Simulation summary

When tetragonal BaCu2P2 (barium copper phosphide) (space group I4/mmm, tetragonal) is calculated with r2SCAN, the Fermi-level density of states is 0.13 per eV per atom.

We ran derived from AMSET without the carriers' screening of phonons (r²SCAN's bands fitted to HSE06's, with spin-orbit coupling), and from the phonons' Boltzmann equation (r²SCAN+rVV10) on tetragonal V2O5 (vanadium oxide) (space group P4/n, tetragonal) (temperature: 900, bands: hse06, carriers: electrons, doping: 19) and found that its peak n-type ZT at 900 K with the lattice thermal conductivity scaled from 300 K is 0.26.

When rhombohedral CaBi2ZrO6 (calcium bismuth zirconium oxide) (space group R3, rhombohedral) is calculated with LDA, the calculated Eg^dir is 3.220 eV.

We ran r2SCAN on cubic Ti-Ta-W compound TiTa2W (space group Fm-3m, cubic) and found that its reflectance dip wavelength is 530 nm and its minimum reflectance of the dip is 42 %.